Simulation summary

Y₄AuZn₂Al (R-3m, rhombohedral) by r²SCAN → E_hull 18 meV per atom, cohesive energy (E_coh) 3.84 eV per atom, density of states at the Fermi level 0.59 per eV per atom, Sommerfeld constant without mass enhancement 11.04 mJ/(mol K²), ρ_calc 6.41 g/cm³, energy of formation including the spin-orbit interaction -0.549 eV per atom
V₅Fe (Cmmm, orthorhombic) by r²SCAN → E_hull 9 meV per atom, cohesive energy (E_coh) 4.72 eV per atom, density of states at the Fermi level 0.90 per eV per atom, Sommerfeld constant without mass enhancement 12.72 mJ/(mol K²), ρ_calc 6.80 g/cm³